Calculated properties

Q: What does r2SCAN+SOC give for orthorhombic ordered In1.5Al0.5F3 (space group No. 69) (remark: The undoped crystal's own electrons and holes change the coefficient by 10 μV/K or more up to 10¹⁸ per cm³ at 900 K, and the second set's often at heavier doping and lower temperature too. Those values hang on the gap, and on giving electrons and holes the same relaxation time. r2SCAN usually makes a gap too narrow. HSE06 gives these bands a gap of 1.75 eV)?
A: The intrinsic S at 600 K is -299 μV K⁻¹ and the intrinsic S at 900 K is -260 μV K⁻¹.

Q: What does r2SCAN+U give for orthorhombic FePaF6 (space group No. 71)?
A: The mean Bader effective charge Q_B of Fe is 1.65 e, the mean Bader effective charge Q_B of Pa is 2.93 e and the mean Bader effective charge Q_B of F is -0.76 e.

Q: What does PBEsol+DMFT at 600 K with a fixed double counting, paramagnetic give for Cr2Mn4GeSiC2 (space group Amm2) (double counting: fixed, bands: pbesol, kelvin: 600)?
A: The band gap of the paramagnetic state from DMFT is 0.0 eV, the largest long-lived local moment of the paramagnet along a single axis from dynamical mean-field theory is 1.91 Bohr magnetons and the largest unscreened (instantaneous) local moment along one axis within DMFT is 2.62 Bohr magnetons.

Q: What does DFT-r2SCAN give for triclinic Na4W5S20 (space group No. 1)?
A: The K_0 is 22 GPa.

Task: estimate the DFT-HSE06 result for triclinic ordered ZrTa0.5Nb2.5S6 (space group No. 1).
Answer: ΔH_f -1.28 eV atom⁻¹

Task: estimate the optB88-vdW result for Bi2S2Te (space group R3m).
Answer: atomic volume 29.6 A^3/atom

Task: estimate the r2SCAN+rVV10 shifted to the HSE06 gap result for triclinic C28H40O2 (space group No. 2).
Answer: refractive index at 589 nm for light polarized at 43° to a 1.58, refractive index (589 nm, 24° from c) 1.71 and refractive index at 589 nm in a direction 34° from the b axis 6.81

Q: What does r2SCAN+rVV10 give for monoclinic C8H13ClN2O4Pd (space group No. 11)?
A: The N-site V_zz is -4.55 ×10²¹ V/m², the EFG asymmetry parameter η at the N site is 0.08, the magnitude of C_Q(N) is 2.25 MHz, the highest NQR transition frequency for N is 1.73 MHz, the Cl-site V_zz is -0.21 ×10²¹ V/m² and the EFG asymmetry parameter η at the Cl site is 0.13.

Q: What does r2SCAN+rVV10 give for cubic Pt(111) on a monoclinic MnPS3(001) substrate?
A: The minimum distance across the interface d_min is 2.25 Å and the potential step due to the interface dipole is 0.922 eV.

Task: estimate the r2SCAN+SOC result for VNi9Al2 (space group P4/mmm).
Answer: magnetization due to electron spin 0.07 T

Q: What does DFT-r2SCAN give for tetragonal La2CoNiC (space group No. 123)?
A: The magnitude of C_Q(Co) is 97.2 MHz, the highest NQR transition frequency for Co is 20.8 MHz, the Ni-site V_zz is 1.17 ×10²¹ V/m², the EFG asymmetry parameter η at the Ni site is 0.00, the magnitude of C_Q(Ni) is 4.60 MHz and the highest NQR transition frequency for Ni is 2.30 MHz.

Task: estimate the DFT-PBEsol result for orthorhombic BaSrCaFeO5 (space group No. 44) (at 8 GPa).
Answer: lowest optical phonon frequency at Γ (imaginary shown as negative) 104.3 cm^-1